DFT results

## MoFe3Si2 in P4/mmm, -0.8% uniaxial strain along [001]
DFT (PBEsol) results
density of states within about 0.2 eV of the Fermi level: 0.537 states/eV per atom
energy relative to the unstrained cell: 0.654 meV/atom
uniaxial stress, positive in tension: -2.595 GPa

## triclinic Li3Ni5O10 in P1
r2SCAN+U+rVV10 results
largest atomic moment: 1.65 μB
magnetisation: 0.00 T
lead of parallel spins over the best other order: -3 meV per magnetic atom

## orthorhombic YMnScS4 in Imma
r2SCAN meta-GGA results
net moment: 0.00 μB per atom

## rhombohedral Zr2NiZn16 in R3m
r2SCAN meta-GGA results
plasma frequency: 3.65 eV
rms Fermi velocity: 5.05 ×10⁵ m/s
resistivity times mean free path: 19.8 ×10⁻¹⁶ Ω m²
lowest plasma frequency: 3.63 eV
highest plasma frequency: 3.65 eV
resistivity times mean free path along best axis: 19.3 ×10⁻¹⁶ Ω m²

## orthorhombic Sc4As3S in Cmmm, (001)-plane biaxial strain: +1%
DFT (PBEsol) results
density of states within about 0.2 eV of the Fermi level: 0.237 states/eV per atom
energy relative to the unstrained cell: 2.314 meV/atom
mean in-plane stress, positive in tension: 1.895 GPa

## cubic MgRh4Se8 in F-43m
r2SCAN meta-GGA results
states at the Fermi level per eV per atom of its element (Rh 4d): 1.03
states at the Fermi level per eV per atom of its element (Se 4p): 1.14

## cubic Mg6NiO8 in Fm-3m
GW (G₀W₀@r2SCAN) results
calculated least direct gap: 4.13 eV
quasiparticle weight at valence top: 0.72
quasiparticle weight at conduction bottom: 0.74

## orthorhombic GaAlN2 in Pmc21, n-type carriers
HSE06+SOC results
Seebeck coefficient at 600 K (doping 1e+18 per cm³): -412 μV/K
Seebeck coefficient at 600 K (doping 1e+19 per cm³): -221 μV/K
Seebeck coefficient at 600 K (doping 1e+20 per cm³): -74 μV/K